Calculated properties

crystal & symmetry & theory & remark & result \\
\hline
Hf2Mo3VC6 & P3m1 & r2SCAN+SOC & - & unit-cell volume (Z = 1) 128.9 Å³; volume per atom 10.74 Å³ \\
ScNi2Ga & P6_3/mmc & r2SCAN & - & unit-cell volume 114.1 Å³; number of atoms in the cell 8 \\
KTlBr2 & P4/mmm & PET-OMAD-S (machine-learned potential) & - & unit-cell volume (Z = 1) 140.3 Å³; volume per atom 35.08 Å³ \\
LiAlZr2O6 & Pmm2 & r2SCAN & - & unit-cell volume (10 atoms) 128.3 Å³ \\
Pd2Pt2Cu5Au11 & C2/m & r2SCAN & - & unit-cell volume (Z = 2) 624.4 Å³ \\
lithium tetrathioantimonate (Li3SbS4) & Pmn2_1 & r2SCAN+rVV10 & - & unit-cell volume (16 atoms) 345.0 Å³; volume per atom 21.56 Å³ \\
NbCoPd & Imm2 & HSE06 & doubtful & unit-cell volume (6 atoms) 85.60 Å³ \\
lead titanium oxide (PbTiO3) & Amm2 & MACE-MPA-0 (machine-learned potential) & - & unit-cell volume 131.1 Å³; number of formula units Z 2; volume per atom 13.11 Å³ \\
CuIrF7 & C2/m & r2SCAN & - & unit-cell volume (Z = 4) 568.1 Å³ \\
magnesium dioxide (MgO2) & Pa-3 & PBEsol & - & unit-cell volume 113.4 Å³; number of atoms in the cell 12; volume per atom 9.453 Å³ \\
MgBeSe2 & P2/m & r2SCAN+rVV10 & - & unit-cell volume (8 atoms) 152.9 Å³ \\
C15 NbCo2 & Fd-3m & PBEsol & - & unit-cell volume (24 atoms) 292.3 Å³ \\
Sc3AsS & P2_1/m & HSE06 & - & unit-cell volume 202.9 Å³; number of atoms in the cell 10 \\
Mo4Cr3 & I4/mmm & r2SCAN+rVV10 & - & unit-cell volume 193.3 Å³; number of atoms in the cell 14 \\
ScAlP2 & P3m1 & WC & - & unit-cell volume (Z = 1) 92.12 Å³; volume per atom 23.03 Å³ \\
Pb3Sn3S2Te4 & P4mm & PBEsol & - & unit-cell volume 359.6 Å³; number of formula units Z 1 \\
BiScH6 & Fm-3m & PBEsol & - & unit-cell volume 531.6 Å³; number of formula units Z 4 \\
Ti3Zn & Pm-3m & SG4 & - & unit-cell volume (4 atoms) 62.37 Å³; volume per atom 15.59 Å³ \\
ScTeSe & Cm & MS-B86bl & - & unit-cell volume 346.2 Å³; number of atoms in the cell 12 \\
KLaTi2O6 & Amm2 & MACE-MPA-0 (machine-learned potential) & - & unit-cell volume 245.5 Å³; number of atoms in the cell 20 \\
Rh3Zn & Imm2 & PBEsol & - & unit-cell volume 107.4 Å³; number of atoms in the cell 8; volume per atom 13.43 Å³ \\
TaNbCN & Pmm2 & r2SCAN & - & unit-cell volume (Z = 1) 44.58 Å³ \\
In2Al4As5Sb & P3m1 & PBEsol & - & unit-cell volume 306.8 Å³; number of atoms in the cell 12 \\
Ba2TiReO6 & P2_1/m & r2SCAN+U & - & unit-cell volume 596.4 Å³; number of atoms in the cell 40 \\